First-principles data

[r2SCAN] tetragonal La2Ir4AuSb3 (lanthanum iridium gold antimonide) [P-4m2]: mean Bader basin volume (La) = 21.4 Å³, mean Bader basin volume (Ir) = 22.9 Å³, mean Bader basin volume (Au) = 20.2 Å³, mean Bader basin volume (Sb) = 19.8 Å³
[PET-MAD, on structures that it relaxed and DFT didn't] Y4ON [P21/m], (001) surface (remark: on the first side of (001), with the saddle 0.36 eV below the gas): barrier to splitting gaseous NH3 by a learned potential, which relaxed the structures = 0.00 eV
[AM05] hexagonal La6CoSn2 intermetallic [P-62m] (remark: doubtful: it includes the strain energy of another functional's geometry): formation energy = -0.43 eV/atom
[optPBE-vdW] cubic NiSnGe (nickel tin germanide) [F-43m]: formation energy = -0.10 eV/atom
[r2SCAN] NiSbF [Pmmn]: mean Bader basin volume (Ni) = 12.9 Å³, mean Bader basin volume (Sb) = 19.8 Å³, mean Bader basin volume (F) = 11.4 Å³
[r2SCAN] cubic NaCeIrH6 (sodium cerium iridium hydride) [F-43m]: permittivity at 633 nm (ε1) = 1.6, permittivity at 633 nm (ε2) = 4.3
[r2SCAN] Sr2Bi2O2S3 [C2/m]: nearest neighbours (Bi–O) = 2.07 Å, nearest neighbours (Sr–O) = 2.45 Å, nearest neighbours (Bi–S) = 2.78 Å
[PET-OMat-S (machine-learned potential)] orthorhombic ordered In0.5Ga0.5As0.75Sb0.25 [Cmm2]: shear modulus (Hill average) = 27.42 GPa, Young's modulus (Hill average) = 69.32 GPa, highest zone-centre vibration of the computed cell = 219.2 cm⁻¹, Poisson's ratio (Hill average) = 0.264, Vickers hardness (empirical estimate) = 4.140 GPa, longitudinal speed of sound in a polycrystal = 4.034 km/s